Computed values

r²SCAN gives B8O [Cm, #8] (absolute temperature 300 K) a cutoff frequency for 50% of the phonon heat transport in 100 nm grains of 233 cm^-1 and a cutoff frequency for 90% of the phonon heat transport in 100 nm grains of 439 cm^-1. r2SCAN+rVV10 predicts that BiPS4 [Ibca, #73] has an E above hull of 0.0 meV/atom, a cohesive energy of 3.45 eV per atom, a calculated density of 4.27 g/cc and a formation energy with SOC of -0.329 eV per atom. When it is measured, the density is 4.18 g/cm³ (single crystal, directly measured density). r2SCAN+rVV10 gives C14H12BBrN2O2 [C2/m, #12] an average QTAIM atomic volume of C of 10.7 Å3, an average QTAIM atomic volume of H of 5.8 Å3, an average QTAIM atomic volume of B of 2.2 Å3, an average QTAIM atomic volume of O of 19.0 Å3, an average QTAIM atomic volume of N of 14.2 Å3 and an average QTAIM atomic volume of Br of 35.6 Å3. r²SCAN predicts that Y3Ge2 [P4/mbm, #127] has an average imaginary part of the interband relative permittivity (800–2500 nm) of 21. r²SCAN predicts that Fe67B22C6Ta5 glass (remark: a learned potential made the glass) has a mass density (ρ) of 8.002 g/cc and a formation energy per atom of 0.024 eV per atom. r2SCAN+rVV10 shifted to the HSE06 gap gives BiHgO2Cl [P2_1/m, #11] a refractive index at 589 nm in a direction 41° from the a axis of 2.23, a refractive index nb at 589 nm of 2.31 and a refractive index at 589 nm at 31° to the c axis of 2.33. HLE17 predicts that Ga2B6N5P3 [P3m1, #156] has a directionally averaged hole effective mass (harmonic mean) of 0.427 m0. r2SCAN+rVV10 predicts that KTl2TcBr8 [P2/m, #10] has a closest Tc–Br contact distance of 2.49 angstrom, a closest Tl–Br contact distance of 2.99 angstrom and a closest K–Br contact distance of 3.33 angstrom. r²SCAN predicts that ZnAl2Se3S [P1, #1] (remark: without LO-TO splitting) has a highest Γ-point phonon frequency of 417 cm^-1. r²SCAN predicts that LaAg2Zn [C2/c, #15] has a theoretical bandgap energy of 0.00 eV. r²SCAN gives a (100)-oriented surface of BaLaCuO2(BO3) [P4bm, #100] (on: cation) a CO adsorption energy at a metal or metalloid cation site of -0.61 eV. r²SCAN gives ordered Ga0.5Al0.5BAs2 [I-4, #82] a calculated density of 4.87 g/cc, an energy relative to the most stable decomposition products of 134 meV/atom and a cohesive energy of 3.98 eV per atom. r2SCAN+SOC predicts that KFeHfS3 [P2_1/m, #11] has a MAE per unit volume of 0.068 MJ/m³ and a magnetocrystalline energy of 0.056 meV per magnetic atom. r²SCAN predicts that a (110)-oriented surface of L12 ScAl3 (terminated by a half layer of Al over ScAl) has a scalar surface stress ½ Tr f (positive if tensile) of 0.8 N/m. r2SCAN+rVV10 predicts that KYZnTe3 [Cmcm, #63] has a 3p-projected electron count per K site in the occupied bands of 6.0, a barycentre of the filled part of the K 3p band referenced to the valence band edge Ev of -13.99 eV, a 4d-projected electron count per Y site in the occupied bands of 1.9, a 3d-projected electron count per Zn site in the occupied bands of 10, a barycentre of the filled part of the Zn 3d band referenced to the valence band edge Ev of -6.97 eV and a 5s-projected electron count per Te site in the occupied bands of 1.8. r²SCAN predicts that MnFe4Ga [P-1, #2] has a mean formation energy of a set of vacancies of 1.48 eV.